First-principles data

Task: estimate the DFT-r2SCAN result for Cr4P3 [C2/m].
Answer: ħω_p 1.39 eV, rms band velocity at the Fermi level 1.51 ×10⁵ m/s, resistivity–mean free path product (ρλ) 42.3 ×10⁻¹⁶ Ω m², smallest intraband plasma frequency 1.32 eV, ħω_p (max) 1.52 eV and resistivity–mean free path product along the best axis 37.0 ×10⁻¹⁶ Ω m²

Q: What does DFT-r2SCAN give for Y4Cu3Au [Pmm2]?
A: The ħω_p is 3.47 eV, the rms band velocity at the Fermi level is 3.57 ×10⁵ m/s, the resistivity–mean free path product (ρλ) is 15.7 ×10⁻¹⁶ Ω m², the smallest intraband plasma frequency is 2.88 eV, the ħω_p (max) is 3.93 eV and the resistivity–mean free path product along the best axis is 12.5 ×10⁻¹⁶ Ω m².

Q: What does r2SCAN+rVV10 give for Ba4PbTeBr2 [P2/m]?
A: The ħω_p is 0.83 eV, the rms band velocity at the Fermi level is 2.33 ×10⁵ m/s, the resistivity–mean free path product (ρλ) is 183 ×10⁻¹⁶ Ω m², the smallest intraband plasma frequency is 0.69 eV, the ħω_p (max) is 1.01 eV and the resistivity–mean free path product along the best axis is 116 ×10⁻¹⁶ Ω m².

Q: What does DFT-r2SCAN give for Sc6GeTe3Se2 [C2/m]?
A: The ħω_p is 3.24 eV, the rms band velocity at the Fermi level is 4.29 ×10⁵ m/s, the resistivity–mean free path product (ρλ) is 20.9 ×10⁻¹⁶ Ω m², the smallest intraband plasma frequency is 2.37 eV, the ħω_p (max) is 3.62 eV and the resistivity–mean free path product along the best axis is 16.6 ×10⁻¹⁶ Ω m².